[r2SCAN+rVV10] monoclinic BaAu₂GeTe₂S₂ (C2): normalized first moment of the occupied S 3p projected density of states about the VBM = -3.33 eV
[vdW-DF2] MgAu4Zn2Al (R-3m), Si substituting for Al, 1 in 4: density of states within about 0.4 eV of the Fermi energy = 0.270 states/eV per atom